DFT results

| compound | symmetry | case | method | remark | result | experimental value |
|---|---|---|---|---|---|---|
| SbSI | P3m1 | gap: own, wavelength: 589, thickness: 500 | r2SCAN+D4 with independent particles and r2SCAN+D4's gap, at long wavelengths | - | long-wave refractive index by independent particles 3.36; long-wave birefringence by independent particles 0.386 | SbSI (phase not stated): refractive index 2.7 (least principal value) |
| Sb | - | (0001)-cut slab, about 15 Å thick | GGA-PBE | - | density of states within about 0.2 eV of the Fermi level 0.109 states/eV per atom | - |
| BaP2O6 | P1 | - | r²SCAN | - | net magnetic moment 0.0 μB per atom | - |
| CaAlSiN3 | Cc | - | GGA-PBEsol | - | rise of pressure for each kelvin at fixed volume and 300 K by PBEsol 2.17 MPa/K | - |
| zinc-blende BP | F-43m | - | LDA | - | mean electron effective mass 0.30 electron masses | electron mass 0.67 m_e (zincblende, 300 K) |
| In | R-3m | - | GGA-PBEsol | - | density 7.328 g/cm³; mean distance to the nearest neighbour 3.159 Å; lattice constant a 3.528 Å; lattice constant c 7.243 Å; mean distance from the In site to its 6 nearest neighbours 3.159 Å | In (tetragonal, I4/mmm): density 7.29 g/cm³ (calculated from X-ray cell) |
| Rb4BaU3O12 | R-3m | - | r2SCAN+rVV10 | - | bulk modulus 91 GPa | - |
| Hf(AsO4)Cl | P4/n | - | r²SCAN | - | net magnetic moment 0.0 μB per atom | - |
| titanium molybdenum nitride TiMoN | I4_1md | on the lattice of TiMoC | r²SCAN | - | resistivity times mean free path, ρλ (along c) 16.27 10⁻¹⁶ Ω m² | - |
| yttrium bismuth chloride YBiCl6 | P-3 | - | HSE06 | - | calculated band gap 4.7 eV | - |
| cubic BaCl2 | Fm-3m | at 6 GPa | GGA-PBEsol | - | lowest optical phonon at the zone centre (negative if imaginary) 178.9 cm⁻¹; mean lattice thermal conductivity at 300 K 8.552 W/(m K); mean lattice thermal conductivity at 300 K with a single isotope of each element 8.728 W/(m K) | - |
| lanthanum thorium carbide La4Th2C3 | P-3m1 | - | r2SCAN+rVV10 | - | density 7.44 g/cm³; cohesive energy 6.12 eV/atom; states at Fermi level 0.457 per eV per atom | - |
| Zn2SnGeN4 | Pmn2_1 | - | r²SCAN | - | net magnetic moment 0.0 μB per atom | - |
| scandium chromium oxide ScCrO3 | Pnma | - | r2SCAN+U | - | net magnetic moment 0.0 μB per atom | - |
| ordered Nb0.5Ta0.5Mo | Cmmm | - | GGA-PBEsol | without LO-TO splitting | highest zone-center phonon frequency 241 cm⁻¹ | - |
| HoAgSe2 | P2/m | - | r²SCAN | - | volume 26 Å³ per atom | - |